Computed values

[r2SCAN+rVV10] SrBiO2I (space group Pnma): net moment per formula unit = 0.00 μB